Computed values

tetragonal InTe in I4/mcm by r²SCAN+SOC → conventional cell volume 533.1 Å³, number of formula units Z 8
BC2Lu2Ni in P4/nmm by r²SCAN → unit cell volume (12 atoms) 149.9 Å³
NpRh3 in R-3m by MACE-MPA-0 (machine-learned potential) → unit cell volume (hexagonal axes, Z = 3) 196.0 Å³
C8Cs in P6/mmm by PET-OMat-S (machine-learned potential) → volume of the conventional unit cell (Z = 1) 133.3 Å³
GaGeLiS3Se in P1 by r²SCAN → volume of the conventional unit cell (7 atoms) 159.7 Å³
Fe3AlSi2 in P4/mmm by r²SCAN → volume of the unit cell 63.31 Å³, number of atoms in the cell 6
pyrochlore Bi2O7Ti2 by r²SCAN → conventional cell volume (88 atoms) 1104 Å³
FeSO4F in C2/c by GGA-PBEsol (remark: not the ground state) → cell volume (28 atoms) 337.6 Å³
ordered InP0.25Sb0.75 in P3m1 by mBEEF → cell volume V (8 atoms) 261.3 Å³
AlCu2GaS4 in I-4 by r²SCAN → conventional cell volume 295.7 Å³, number of formula units Z 2, volume per atom 18.48 Å³
ZnMoO4·H2O in P-1 by GGA-PBEsol → volume of the conventional unit cell 208.4 Å³, number of atoms in the cell 18
Ba14O24TaTm5 in R-3 by HSE → volume of the conventional unit cell (hexagonal axes) 2368 Å³, number of atoms in the cell 132
CInOY in R-3m by r²SCAN → cell volume V (hexagonal axes, Z = 6) 376.8 Å³
BaMn3S4 in P3121 by r²SCAN → volume of the unit cell 578.9 Å³, number of atoms in the cell 24
O6Pb2RuZr in C2/m by SevenNet-0 (machine-learned potential) → cell volume V (Z = 2) 271.4 Å³
Bi3Hg4Rb in P4/mmm by LDA → conventional cell volume (8 atoms) 245.6 Å³